First-principles data

Calculations on the Ru-Cu-Ni-Al compound Ru₂CuNiAl₄ (space group P4mm, tetragonal) with DFT (PBEsol) yield a conventional cell volume of 102.3 Å³ and a number of formula units Z of 1.